At the r2SCAN+U level, potassium tetrafluoroferrate(III) (space group Cmcm, no. 63) shows an electrons per atom (filled shells, K 3p) of 6.0, a band centre from the valence band top (filled shells, K 3p) of -9.74 eV, an electrons per atom (filled shells, Fe 3d) of 5.5, a band centre from the valence band top (filled shells, Fe 3d) of -5.13 eV, an electrons per atom (filled shells, F 2p) of 5.7 and a band centre from the valence band top (filled shells, F 2p) of -2.15 eV.
At the r2SCAN+rVV10 with HSE06 band edges level, a Cl self-interstitial (Cl_{i}) in Cl3I2Ta (space group P-1, no. 2) (in equilibrium with the host's decomposition products) shows a formation energy with Fermi level in mid gap of 2.33 eV.
At the DD-RSH-CAM level, a substitutional Fe impurity at the Zn site (Fe_{Zn}) in BBaFO3Zn (space group P-6, no. 174) shows a transition level above valence band (+1/0) of 4.54 eV and a transition level below conduction band (+1/0) of 3.21 eV.
At the r²SCAN level, intermetallic Mg4Rh (space group Pbam, no. 55) shows a resistivity times mean free path along worst axis of 14.6 ×10⁻¹⁶ Ω m².
At the r²SCAN level, MgHfO3 (space group R3c) (remark: signs depend on the cell's orientation) shows an electrons' part of the Pockels coefficient (r33) of 1.57 pm/V, an electrons' part of the Pockels coefficient (r22) of -0.42 pm/V, an electrons' part of the Pockels coefficient (r51) of -0.18 pm/V and an electrons' part of the Pockels coefficient (r13) of -0.18 pm/V.
At the r2SCAN with HSE06 band edges level, a Mg vacancy defect (Vac_{Mg}) in wolframite-type magnesium molybdate (space group P2/c, no. 13) (remark: further charges may be stable) shows a transition level above valence band (+4/+3) of 0.11 eV, a transition level below conduction band (+4/+3) of 3.83 eV, a transition level above valence band (+3/+2) of 0.86 eV, a transition level below conduction band (+3/+2) of 3.09 eV, a transition level above valence band (+2/-2) of 1.40 eV and a transition level below conduction band (+2/-2) of 2.54 eV.
According to r²SCAN, intermetallic Ta3Co6Ga2Al (space group Immm, no. 71) has a calculated band gap of 0.0 eV.
According to HSE06, Pt_Ni at the NiSi0.5Ge0.5(10-1)/Si0.5Ge0.5(111) interface (at a coverage of 1.88 × 10¹⁴ atoms cm⁻²) (remark: an idealized interface; the same calculation in r2SCAN failed its lab check) has an energy relative to the main interface site (as an interstitial, in the interface) of 0.01 eV, an energy relative to the main interface site (in place of Ni, in the second atomic layer of NiSi0.5Ge0.5) of 0.00 eV and an energy relative to the main interface site (in place of Ni, in the interior of NiSi0.5Ge0.5) of 0.25 eV.
At the r2SCAN+rVV10 and r2SCAN level, r-boron nitride shows an electron Frohlich coupling of 0.459, an electron polaron binding of 82 meV, an electron polaron mass of 0.56 m_e, a hole Frohlich coupling of 0.640, a hole polaron binding of 110 meV and a hole polaron mass of 1.1 m_e.
At the r2SCAN and r2SCAN+rVV10 level, La4N2Se3 (space group C2/m) shows an electronic permittivity of 6.79, an ionic permittivity of 14.8, a refractive index of 2.61, a birefringence of 0.086, a reflectance below the gap of 0.198 and an electronic polarisability of 36.0 Å³ per formula unit.
According to r²SCAN, scandium indium selenide (Sc2InSe) (space group P63/mmc, no. 194) has a volume of 23 Å³/atom.
At the PET-OMAD-S (machine-learned potential) level, intermetallic BaMg6Cu2Au2 (space group Amm2, no. 38) (remark: without LO-TO splitting) shows a top optical phonon of 290 cm-1.
At the r2SCAN+rVV10 level, intermetallic Ba8Rh3Pt (space group R-3m, no. 166) shows a reflectance (450 nm) of 40 %, a reflectance (550 nm) of 42 %, a reflectance (633 nm) of 39 % and a reflectance (650 nm) of 39 %.
According to PBEsol, silver copper aluminum selenide (AgCuAl2Se4) (space group I-42m, no. 121) has a volume of 23 Å³/atom.
According to r²SCAN, nickel palladium selenide (Ni2PdSe4) (space group P-1, no. 2) has an elastic constant (C45) of -1.9 GPa, an elastic constant (C46) of 1.5 GPa and an elastic constant (C56) of -1.8 GPa.
According to HSE06, chalcopyrite LiGaTe2 (space group I-42d) has a calculated band gap of 2.5 eV. In the lab, it shows a band gap of 2.31 eV (chalcopyrite).